Simulation summary

Calculations on tetragonal Zr2TiRh in P4/mmm with DFT (PBEsol) yield a lowest Γ-point phonon frequency excluding acoustic modes (imaginary reported as negative) of 109.1 cm⁻¹.
Calculations on Sc substituting for Ta (next to 12 Co, 3 Ta and 1 W) in Ta2WMoCo8 in P3m1 (1 in 6) with DFT (PBEsol) yield a near-Fermi-level density of states (DOS, window half-width ≈ 0.4 eV) of 1.450 states/eV per atom, a DOS spin polarization near E_F of -7.92 %, a total magnetic moment per cell of 8.588 Bohr magnetons and a largest on-site spin moment of 0.551 Bohr magnetons.
With r²SCAN + spin-orbit coupling, we obtain for Ti4Nb2In in C2/m an indium orbital moment m_orb for the [0.01 0 1] spin direction of -0.003 Bohr magnetons, a m_orb(Nb) for M ∥ b of -0.006 Bohr magnetons and a m_orb(In) for M ∥ b of -0.003 Bohr magnetons.
Calculations on cubic MgRh6Ir in Fm-3m with r2SCAN meta-GGA yield a plasma energy ħω_p of 7.46 eV, a Fermi-surface rms average of v_F of 5.90 ×10⁵ m/s and a ρ_0 × λ of 5.53 ×10⁻¹⁶ Ω m².
With r²SCAN+SOC, we obtain for orthorhombic Hf2V2C3N in Pmmm a near-Fermi-level density of states (DOS, window half-width ≈ 0.4 eV) of 0.522 states/eV per atom.
With HSE06 + spin-orbit coupling, we obtain for electrons in 2H-CuAlO2 in P63/mmc a Seebeck coefficient α for a doping density of 1e+18/cm³ at 900 K of -651 μV/K, a Seebeck coefficient α for a doping density of 1e+19/cm³ at 900 K of -454 μV/K, a Seebeck coefficient α for a doping density of 1e+20/cm³ at 900 K of -269 μV/K and a Seebeck coefficient α for a doping density of 1e+21/cm³ at 900 K of -147 μV/K.
With r2SCAN meta-GGA, we obtain for orthorhombic ScNiAl4 in Pmma an interband imaginary permittivity ε″ at 3 eV of 18 and an interband imaginary permittivity ε″ at 5 eV of 7.7.
Calculations on Ti2NiPdCu2In2 in P-4m2 with r2SCAN meta-GGA yield a Re(ε) at 633 nm of 5.4 and an imaginary part of the relative permittivity at 633 nm of 13.
With r2SCAN meta-GGA, we obtain for a cubic NbNiSn(110) slab in F-43m (film 10.5 angstroms in thickness) a mean nearest-neighbour (NN) spacing of 2.526 angstrom, a slab thickness d between the centres of the outermost atoms of 8.953 angstrom and a minimum distance between any two atoms of 2.409 angstrom.
With r2SCAN meta-GGA, we obtain for monoclinic Y6Ni2N in P2_1/c a mean Bader charge on yttrium atoms of 1.29 e, a mean Bader charge on nickel atoms of -2.65 e and a mean Bader charge on nitrogen atoms of -2.04 e.
With r²SCAN+rVV10, we obtain for tetragonal SrScSb in P4/nmm a density of states at the Fermi energy including spin-orbit interaction of 0.62 per eV per atom.
Calculations on monoclinic SrCr2F6 in C2/m with r²SCAN+U yield an average volume of strontium atoms by Bader partitioning of 17.8 Å3, an average volume of chromium atoms by Bader partitioning of 10.9 Å3 and an average volume of fluorine atoms by Bader partitioning of 16.4 Å3.
Calculations on orthorhombic Sr2Ag2Sn3 in Cmcm with r2SCAN meta-GGA yield an interband imaginary permittivity ε″ at 0.5 eV of 22, an interband imaginary permittivity ε″ at 0.75 eV of 18, an interband imaginary permittivity ε″ at 1 eV of 14, an interband imaginary permittivity ε″ at 1.25 eV of 8.9, an interband imaginary permittivity ε″ at 1.5 eV of 9.7 and an interband imaginary permittivity ε″ at 2 eV of 21.
With r²SCAN+rVV10, we obtain for tetragonal Cs2PbBr2Cl4 in I4/mmm an E_above_hull of 8 meV atom⁻¹, a cohesion energy of 2.99 eV/atom, a density of 4.39 g/cm^3 and a formation energy per atom including spin-orbit coupling of -1.539 eV/atom.
With r2SCAN meta-GGA, we obtain for tetragonal Sr2RhAgN in P4/mmm a second-order elastic constant C11 of 109 GPa, a second-order elastic constant C12 of 22.3 GPa, a second-order elastic constant C13 of 35.6 GPa, a second-order elastic constant C33 of 277 GPa, a second-order elastic constant C44 of 24.3 GPa and a second-order elastic constant C66 of 22.2 GPa.
Calculations on CaHgUBr6 in P-31c with r²SCAN+rVV10 yield a calculated minimum direct band gap of 0.78 eV.
With r²SCAN+rVV10 with HSE06 band edges, we obtain for the GdTaO4 (010)/TiO2 (100) (P4_2/mnm) heterointerface (remark: 4f levels left out) a valence band lineup (GdTaO4 measured from TiO2) of -0.595 eV and a conduction band lineup (GdTaO4 measured from TiO2) of 1.63 eV.
Calculations on holes in tetragonal AlAsO4 in I-4 with r²SCAN + spin-orbit coupling (remark: The holes are so heavy that they may hop rather than move in bands, which the calculation assumes) yield a Seebeck coefficient α for a doping density of 1e+18/cm³ at 600 K of 931 μV/K, a Seebeck coefficient α for a doping density of 1e+19/cm³ at 600 K of 732 μV/K, a Seebeck coefficient α for a doping density of 1e+20/cm³ at 600 K of 534 μV/K and a Seebeck coefficient α for a doping density of 1e+21/cm³ at 600 K of 335 μV/K.
With r2SCAN meta-GGA, we obtain for orthorhombic CaPd6Ag6 in Immm an average volume of calcium atoms by Bader partitioning of 14.2 Å3, an average volume of palladium atoms by Bader partitioning of 17.6 Å3 and an average volume of silver atoms by Bader partitioning of 18.0 Å3.
Calculations on cubic HgSe in I-43m with DFT (PBEsol) yield a near-Fermi-level density of states (DOS, window half-width ≈ 0.2 eV) of 0.137 states/eV per atom.
With r²SCAN+rVV10, we obtain for monoclinic Rb3CeBi2S6 in C2/m a J_s of 0.034 T.
With DFT (PBEsol), we obtain for tetragonal La5GaTe4 in I4/m a shear modulus of 29 GPa and a modulus of elasticity in tension of 74 GPa.
With r²SCAN+rVV10, we obtain for Sr6IrPd in C2/m a calculated band-gap energy (incl. SOC) of 0.00 eV.
With r2SCAN meta-GGA, we obtain for Al2SiS in I-42d a shear modulus of 39 GPa and a modulus of elasticity in tension of 99 GPa.